Computed values

| compound | symmetry | case | method | result | measured |
|---|---|---|---|---|---|
| Al2B2P3As | P3m1 | - | BEEF-vdW | wavenumber of the lowest-lying optical phonon at the Brillouin zone centre (negative if imaginary) 64.36 1/cm | - |
| FeZn8 | I4/mmm, No. 139 | - | DFT-r2SCAN | rigidity modulus 42.3 GPa; Young's modulus (Y) 112 GPa; Poisson's coefficient ν 0.32; crystal density 7.83 g/cc; bulk modulus 103 GPa; universal anisotropy 0.45 | - |
| K(110)/Ti-terminated TiB2(0001) interface | - | - | r2SCAN+rVV10 | reversible work per unit area to separate the interface into two free surfaces 1.15 J/m²; work of adhesion (lesser of the work of separation and twice the metal surface energy) 0.26 J/m²; wetting angle θ 0 degrees; vertical distance across the interface 3.26 angstrom | - |
| YRuAsO | P4/nmm, No. 129 | - | DFT-HSE06 | calculated energy gap 0.00 eV | - |
| GaAs(100)/AlInP2(001) [zincblende (100)] interface, coincidence cell 4 | - | - | r2SCAN+rVV10 | closest approach of atoms across the junction 2.39 angstrom | - |
| Ba2IrPtZn6 | Fm-3m | - | DFT-r2SCAN | 5p-projected electron count per Ba site in the occupied bands 6.0; centroid of the occupied Ba 5p PDOS (E_F = 0) -14.25 eV; 5d-projected electron count per Ir site in the occupied bands 8.7; centroid of the occupied Ir 5d PDOS (E_F = 0) -2.61 eV; 5d-projected electron count per Pt site in the occupied bands 9.4; centroid of the occupied Pt 5d PDOS (E_F = 0) -3.52 eV | - |
| YbReN3 | C2/c, No. 15 | - | DFT-r2SCAN | valence-band hole effective mass at an angle of 20° to the reciprocal axis c* 9.4 m_0; effective mass of holes at 20° to the a-axis 15 m_0; m*_h,b 20 m_0 | - |
| Ag2HgSiSeS3 | Cm | - | HSE06 + SOC | intrinsic Seebeck coefficient at 900 K -508 uV/K | - |
| CoCr3P6Te2O24 | P1, No. 1 | - | r2SCAN+U | average volume per atom 12.6 A^3/atom | - |
| RbH (rubidium hydride) | R3m, No. 160 | - | DFT-PBEsol | wavenumber of the lowest-lying optical phonon at the Brillouin zone centre (negative if imaginary) 46.73 1/cm; ε_∞ (isotropic average) 2.970; isotropically averaged refractive index n(λ → ∞) 1.723; refractive index difference n_e − n_o 0.022 | - |
| Ca2PtAuP2 | P-6m2, No. 187 | - | DFT-PBEsol | ΔH_f -1.03 eV/atom | - |
| Y2Pt6P | R-3m, No. 166 | - | DFT-r2SCAN | single-crystal elastic constant C11 295 GPa; single-crystal elastic constant C12 127 GPa; single-crystal elastic constant C13 141 GPa; single-crystal elastic constant C33 273 GPa; single-crystal elastic constant C44 50.6 GPa; single-crystal elastic constant C14 1.4 GPa | - |
| SrTiTeO6 | P312, No. 149 | - | DFT-r2SCAN | rigidity modulus 47.3 GPa; Young's modulus (Y) 123 GPa; Poisson's coefficient ν 0.30; crystal density 4.76 g/cc; bulk modulus 92.8 GPa; universal anisotropy 1.3 | - |
| Ti5Ge4 | P4_12_12, No. 92 | - | DFT-r2SCAN | ρλ along the worst axis 45.4 ×10⁻¹⁶ Ω m² | - |
| ZnPtO3 | R-3, No. 148 | - | Boltzmann equation in the hybrid HSE06 | κ_C/(κ_P + κ_C) at room temperature (phonon BTE, HSE06) 2.05 %; lattice thermal conductivity anisotropy κ_max/κ_min at room temperature (HSE06) 2.05; smallest eigenvalue of the HSE06 κ_l tensor at room temperature 7.55 W m⁻¹ K⁻¹; mean fractional phonon linewidth ⟨Γ/ω⟩ at room temperature from HSE06 1.0 %; average lattice thermal conductivity at room temperature from the Boltzmann transport equation (HSE06) 12.84 W m⁻¹ K⁻¹ | - |
| YMg9Pd2 | I4_1/amd, No. 141 | - | DFT-r2SCAN | 4d-projected electron count per Y site in the occupied bands 2.5; centroid of the occupied Y 4d PDOS (E_F = 0) -1.12 eV; 4d-projected electron count per Pd site in the occupied bands 9.7; centroid of the occupied Pd 4d PDOS (E_F = 0) -3.14 eV | - |
| SrAgP(0001)/Bi4Te3(10-14) interface | - | - | r2SCAN+rVV10 | work per unit area to separate the interface into two free surfaces 1.32 J/m²; d_min (film–substrate) 2.65 angstrom; interface dipole 0.16 eV | - |
| CaIr6In6 | Immm, No. 71 | - | DFT-r2SCAN | ρλ along the worst axis 25.9 ×10⁻¹⁶ Ω m² | - |
| K3HgO | P21/m | - | r2SCAN+rVV10 | ΔH_f -0.78 eV/atom | - |
| Na3PuS4 | P2/c, No. 13 | - | DFT-r2SCAN | average volume per atom 22.7 A^3/atom | - |
| C22H16N2O8 | P-1, No. 2 | - | r2SCAN+rVV10 | d_NN(H–O) 1.06 angstrom; d_NN(H–N) 1.07 angstrom; d_NN(C–H) 1.08 angstrom; d_NN(C–O) 1.23 angstrom; closest C–C contact distance 1.35 angstrom | - |
| Al2(CN2)3 | R-3c, No. 167 | sulfur-on-nitrogen substitution | r2SCAN with HSE06 band edges | transition level ε(−1/+1) measured from the VBM 2.64 eV; transition level ε(−1/+1) measured down from the CBM 1.54 eV | - |
| Mg7Ag2 | P-3m1, No. 164 | - | DFT-r2SCAN | average volume per atom 20.2 A^3/atom | - |
| melilite-type Sr2ZnGe2O7 | - | T = 300 K | DFT-r2SCAN | cubic-to-harmonic force ratio in percent at classical thermal displacements 16; percentage contribution of four-phonon processes to the scattering of heat-carrying phonons 30; percentage contribution of tunneling to thermal conductivity 39 | - |
| CaAgP | P-62m, No. 189 | holes | HSE06 + SOC | 600 K Seebeck coefficient when doped to 1e+18 carriers per cubic centimeter 164 uV/K; 600 K Seebeck coefficient when doped to 1e+19 carriers per cubic centimeter 183 uV/K; 600 K Seebeck coefficient when doped to 1e+20 carriers per cubic centimeter 69 uV/K | - |
| Nb3Tc | P4/mmm, No. 123 | (112) facet | DFT-r2SCAN | surface energy per unit area 2.86 J/m² | - |
| La2Fe3CoSi4 | P-4m2 | - | DFT-r2SCAN | bulk modulus B 100 GPa | - |
| Ca6Au5P | Cmmm, No. 65 | - | DFT-r2SCAN | ρλ along the worst axis 34.9 ×10⁻¹⁶ Ω m² | - |
| ScAg2O4 | I4_1/a, No. 88 | - | PET-OMat-S (machine-learned potential) | average volume per atom 11.9 A^3/atom | - |
| V4SnC2Se | P-6m2, No. 187 | - | DFT-r2SCAN | rigidity modulus 85.5 GPa; Young's modulus (Y) 217 GPa; Poisson's coefficient ν 0.27; crystal density 6.85 g/cc; bulk modulus 154 GPa; universal anisotropy 0.01 | - |
| Tl2MgSnS4 | I-42m, No. 121 | - | r2SCAN+rVV10 | m_e* (∥ ab) 0.50 m_0; electron effective mass along c 0.25 m_0 | - |
| rhombohedral perovskite lanthanum gallium oxide | - | at 10 GPa | DFT-HSE06 | calculated smallest direct gap 6.259 eV | LaGaO3 (orthorhombic perovskite, Pnma) at ambient pressure: band gap 4.4 eV |